Simulation summary

PBEsol predicts that InGa$_{2}$AlP$_{4}$ (P$\bar{4}$2m) has a cell volume of 171.5 Å³, a number of atoms in the cell of 8 and a volume per atom of 21.44 Å³.